BeScAlS₄ (#62) by r2SCANh => computed direct band gap 2.42 eV, D_calc 2.46 g/cc, E_hull (compound itself excluded from the hull) 34 meV/atom
Cu₃TeSe (#6), superlattice period 2 + 2 by PBEsol => mean density of states in a window of roughly ±0.4 eV centred on EF 0.411 states/eV per atom
RaCuN (P4/mmm) by r2SCAN+rVV10 => E_form -0.28 eV per atom
Zr₅OsC₃ (#129) by r2SCAN => D_calc 8.17 g/cc, E_hull (compound itself excluded from the hull) 45 meV/atom, E_coh 7.42 eV per atom, density of states at the Fermi level 0.37 per eV per atom
FePd₂Cu (#139) by r2SCAN => magnetization M 0.98 μB/atom
KNaTe (#194) by r2SCAN+rVV10 => K0 18 GPa
ScMo₃C₃ (#221) by r2SCAN => D_calc 7.51 g/cc, E_hull (compound itself excluded from the hull) 130 meV/atom, E_coh 6.46 eV per atom, density of states at the Fermi level 0.38 per eV per atom
Ti2CuAl (P3m1) by PBE+rVV10L => atomic volume 15.5 Å³ per atom